Simulation summary

Calculations on InAl3P3As in Amm2 (at 2 GPa) with DFT-PBEsol yield a lowest optical phonon at the zone centre (negative if imaginary) of 44.38 cm⁻¹, a mean lattice thermal conductivity at 300 K of 23.05 W/(m K) and a mean lattice thermal conductivity at 300 K with a single isotope of each element of 23.08 W/(m K).

Calculations on the Ti 2p core level of LiNbO3-type ZnTiO3 in R3c (reference: titanium, in space group 194) with DFT-r2SCAN yield a binding energy from the valence band top of 455.31 eV, a binding energy shift of 1.51 eV, an initial state part of the shift of -0.21 eV and a screening part of the shift of 1.72 eV.

Calculations on NaAu(CN3S2)2·3H2O in P-1 with r2SCAN+rVV10 yield a field gradient's asymmetry (Na) of 1, a quadrupole coupling size (Na) of 0.978 MHz and a highest NQR line (Na) of 0.564 MHz.

With r2SCAN+rVV10, we obtain for C26H32N8O6S2 in P-1, triclinic an electron density of states mass of 12 m_e, an effective density of conduction states at 300 K of 1e+21 per cm³, a distance to the next conduction band of 0.01 eV, a hole mass of 25 m_e, a hole density of states mass of 13 m_e and an effective density of valence states at 300 K of 1.2e+21 per cm³.

Calculations on KGdThTe6 in Amm2 with r2SCAN+rVV10 shifted to the HSE06 gap yield a refractive index at long wavelengths of 3.16, an electronic permittivity of 10.0, a refractive index at 589 nm of 3.25, a birefringence at long wavelengths of 1.202, a birefringence at 589 nm of 1.038 and an onset of direct absorption at 1 per μm of 1.10 eV.

Calculations on HfCu2Zn3 in P63/mmc with DFT-r2SCAN yield a mean Bader basin volume (Hf) of 14.3 Å³, a mean Bader basin volume (Cu) of 14.9 Å³ and a mean Bader basin volume (Zn) of 14.1 Å³.

Calculations on ZnSeF in C2, monoclinic with DFT-HSE06 yield a lowest optical phonon at the zone centre (negative if imaginary) of 63.25 cm⁻¹.

With PET-OMAD-S+D3(BJ) (machine-learned potential), we obtain for MgCd7SSe7 in P3m1, trigonal (-0.5% (0001) biaxial strain) (remark: without LO-TO splitting) a highest zone-center phonon frequency of 310 cm⁻¹.

With DFT-r2SCAN, we obtain for GaAl2AsSb2 in P3m1, trigonal a lowest optical phonon at the zone centre (negative if imaginary) of 33.40 cm⁻¹, a mean lattice thermal conductivity at 300 K of 21.54 W/(m K), a lattice thermal conductivity across the c axis at 300 K of 25.20 W/(m K) and a mean lattice thermal conductivity at 300 K with a single isotope of each element of 21.91 W/(m K).

Calculations on RhV2S6 in C2/m with r2SCAN+rVV10 yield a states at the Fermi level per eV per atom of its element (Rh 4d) of 0.46, a states at the Fermi level per eV per atom of its element (V 3d) of 0.80 and a states at the Fermi level per eV per atom of its element (S 3p) of 0.20.

With DFT-r2SCAN, we obtain for a neutral Mo vacancy in MoCr2MnAl2 in P4mm (Mo-rich) a unrelaxed formation energy of 1.56 eV and a change of net moment of 2 μB.

Calculations on Ca2LaScS4 in P2/m with DFT-r2SCAN yield a band centre from the Fermi level (filled shells, S 3p) of -4.74 eV.